DFT results

Task: estimate the r²SCAN result for trigonal AlIn3PN3 (P3m1).
Answer: calculated band gap 0.00 eV

Q: What does HSE06 give for rhombohedral SnZrTiS6 (R3) (at the lattice parameters of TiVSnS6)?
A: The calculated band gap is 1.05 eV.

Q: What does r²SCAN give for hexagonal TiZrHf (P-6m2)?
A: The calculated band gap is 0.00 eV.

Task: estimate the HSE06 result for orthorhombic WZr3N6 (Iba2).
Answer: calculated band gap 2.42 eV

Task: estimate the OFR2 result for hexagonal Ga3Ru2Ca (P6/mmm).
Answer: calculated band gap 0.00 eV

Task: estimate the HSE06 result for hexagonal NiYSb (P6_3mc).
Answer: calculated band gap 0.00 eV

Task: estimate the HSE06 result for triclinic SnTlCsS3 (P-1).
Answer: calculated band gap 2.70 eV

Task: estimate the HSEsol result for orthorhombic Pt5V (Cmmm) (at the lattice parameters of TiPt5).
Answer: calculated band gap 0.00 eV

Task: estimate the HSE06 result for cubic HgBa2Si (Fm-3m) (remark: without spin-orbit coupling).
Answer: calculated band gap 0.12 eV

Task: estimate the HSE06 result for orthorhombic PtCs2TeSe (Imm2).
Answer: calculated band gap 1.87 eV

Task: estimate the SOGGA11-X result for triclinic Rb3CsAs4H4 (P1).
Answer: calculated band gap 2.43 eV

Task: estimate the HSE06 result for monoclinic U2CrNa2Se6 (C2/m).
Answer: calculated band gap 0.94 eV

Q: What does HSE06 give for cubic RuInSr2O6 (Fm-3m)?
A: The calculated band gap is 2.49 eV.

Task: estimate the r²SCAN result for Y4MgRuCu2 (R-3m).
Answer: calculated band gap 0.00 eV

Q: What does HSE06 give for monoclinic PtNa2H2F8 (C2/m)?
A: The calculated band gap is 4.77 eV.

Q: What does HSE06 give for C2H8CaO6P2 (C2/c)?
A: The calculated band gap is 7.36 eV.

Task: estimate the HSE06 result for monoclinic AuFeBr5 (C2/c).
Answer: calculated band gap 0.00 eV

Task: estimate the HISS result for tetragonal GaIr2Sc3 (P4/mmm).
Answer: calculated band gap 0.00 eV

Task: estimate the B3PW91 result for trigonal GeSi2 (P-3m1) (pressure: 0.5 GPa).
Answer: calculated band gap 1.59 eV

Task: estimate the HSE06 result for cubic CoZnTl2F6 (Fm-3m).
Answer: calculated band gap 4.73 eV

Q: What does r²SCAN+D4 give for rhombohedral Ga5P3AsSb (R3m)?
A: The calculated band gap is 0.19 eV.

Q: What does GGA-PBEsol give for VPd4Au3 (Fmmm) (-3% biaxial strain in the (001) plane, other dimensions held)?
A: The calculated band gap is 0.00 eV.

Q: What does HSE06 give for CaCd2Sb2 (P-3m1)?
A: The calculated band gap is 0.81 eV.

Q: What does PBEsol+DMFT give for rhombohedral RuNbSr8O12 (R-3)?
A: The calculated band gap is 0.71 eV.